Computed values

Within r²SCAN+rVV10, the interface between Cu(111) and La-terminated La2SiO5(010) (remark: this method failed a lab check: a work of adhesion's change between two substrates) is found to have a separation work of 0.860 J m⁻², a min(W_sep, 2γ_metal) of 0.858 J m⁻² and a contact angle (CA) of 122 °.